We ran vdW-DF-cx on Mg2ScSn in P4/mmm (+2.4% biaxial strain in the (001) plane) and found that its mean atomic volume is 22.2 Å^3/atom.

When the (110) surface of PuRh2 in Fd-3m (ending in PuRh over Rh and, on the other side, ending in Rh over PuRh) is calculated with r2SCAN, the mean surface excess energy per unit area is 1.84 J m-2 and the mean tensile surface stress averaged over in-plane directions is 1.7 N/m.

When LaPtIn3 in I4mm (+1% (001) biaxial strain) is calculated with HSE06, the mean atomic volume is 25.1 Å^3/atom.

When Zr2CrPt in P4/mmm is calculated with r2SCAN, the absolute local spin moment on Zr including SOC is 0.25 μ_B, the absolute local spin moment on Cr including SOC is 1.48 μ_B and the net μ_spin (SOC) is 0.73 μB per formula unit.

When SrAgAu in C2/m is calculated with r2SCAN, the elastic stiffness C11 is 85.5 GPa, the elastic stiffness C12 is 44.3 GPa, the elastic stiffness C13 is 37.6 GPa, the elastic stiffness C22 is 96.9 GPa, the elastic stiffness C23 is 50.0 GPa and the elastic stiffness C33 is 70.7 GPa.

When SrBiO3 (011)/AlN (10-10) is calculated with r²SCAN+rVV10, the work of separation per unit area is 2.11 J m-2, the minimum interfacial distance is 1.83 angstrom and the potential step due to the interface dipole is -2.58 eV.

When Ra2BeSb2 in Ibam is calculated with r²SCAN+rVV10, the Sb 5s PDOS per atom integrated over occupied states is 1.6, the Sb 5s-band center vs. VBM (occupied states) is -8.46 eV, the Sb 5p PDOS per atom integrated over occupied states is 4.4 and the Sb 5p-band center vs. VBM (occupied states) is -1.64 eV.

We ran r2SCAN on Sr3NF3 (1 1 0) in Pm-3m (half a layer of Sr2F2 termination above SrNF) (remark: The ionisation energy lies outside the usual range, so it may be wrong) and found that its change in distance of the outermost Sr atoms from the slab midplane on relaxation is -0.23 angstrom and its change in distance of the outermost F atoms from the slab midplane on relaxation is 0.01 angstrom.

We ran BLYP on W2PtPd3 in Pmm2 and found that its mean atomic volume is 15.9 Å^3/atom.

We ran rVV10 on SiSSe in Ima2 (2 GPa) and found that its lowest optical-branch frequency at the BZ center (negative for an imaginary mode) is 88.40 cm⁻¹.

We ran r²SCAN+rVV10 on the Mo (110)–single-layer TiS3 interface (remark: the sheet didn't stay whole) and found that its unrelaxed work of separation W_sep is 5.874 J m-2, its interface distance d is 1.789 angstrom, its work function Φ of the contact is 4.723 eV and its ΔE_vac on adding the sheet is 0.103 eV.

When TaRhSi in Pnma is calculated with BEEF-vdW, the computed band gap is 0.00 eV.